{"formula": "InScRb2F6", "sg": "Fm-3m", "xc": "r2SCAN", "density [g/cm³]": 3.83, "cohesive energy [eV/atom]": 4.57}
{"formula": "AlCuRu", "sg": "I4mm", "xc": "PET-OMat-S (machine-learned potential)", "lowest optical phonon at the zone centre (negative if imaginary) [cm⁻¹]": 180.3}
{"formula": "delafossite CuRhO2", "sg": "R-3m", "xc": "MACE-MPA-0 (machine-learned potential)", "lowest optical phonon at the zone centre (negative if imaginary) [cm⁻¹]": 119.4}
{"formula": "InTi4C2S", "sg": "P-6m2", "xc": "r2SCAN", "density [g/cm³]": 5.45, "energy above competing phases [meV/atom]": -1, "states at Fermi level [per eV per atom]": 0.27}